First-principles data

## Mo₂CGe (P6̄m2)
DFT (PBE) results
formation energy: -0.01 eV/atom

## Zn₅Lu₃Cs₂Ge₅ (P3m1)
DFT (r2SCAN) results
formation energy: -0.45 eV/atom

## AgCsCl₃ (I4/mmm)
DFT (r2SCAN) results
formation energy: -1.34 eV/atom

## C15 LaRu2 (Fd-3m)
DFT (r2SCAN) results
formation energy: -0.10 eV/atom

## MnMg₂H₇ (P4₂nm)
DFT (r2SCAN) results
formation energy: -0.22 eV/atom

## CoMnGe (P4/nmm)
DFT (r2SCAN) results
formation energy: -0.20 eV/atom

## Pt₃CoGeSi₃ (Pm)
revPBE results
remark: doubtful: it includes the strain energy of another functional's geometry
formation energy: -0.52 eV/atom

## Be₂MgH₆ (P1̄)
DFT (r2SCAN) results
formation energy: -0.13 eV/atom

## SnSbTe (P3̄m1)
r2SCAN+rVV10 results
formation energy: 0.03 eV/atom

## Tl2O (P-3m1)
r2SCAN+rVV10 results
formation energy: -0.68 eV/atom
observed: Tl2O (R-3m): formation enthalpy -178 kJ/mol (298 K)

## alpha-gallium(III) phosphate (P3₁21)
DFT (PBEsol) results
formation energy: -2.17 eV/atom
observed: formation enthalpy -1413 kJ/mol, or -2.441 eV/atom (trigonal)

## RhNaS₂ (P6₃/mmc)
r2SCAN+rVV10 results
formation energy: -0.93 eV/atom

## HfZr₂C₃ (I4/mmm)
DFT-LDA results
formation energy: -0.98 eV/atom

## Mg₂LaLi (Fm3̄m), nonmagnetic calculation
DFT (r2SCAN) results
formation energy: -0.03 eV/atom

## Hf₂N₂Te (P3̄m1)
DFT (r2SCAN) results
formation energy: -1.63 eV/atom

## Zr₃ON₃Br (Cmcm)
r2SCAN+rVV10 results
formation energy: -2.23 eV/atom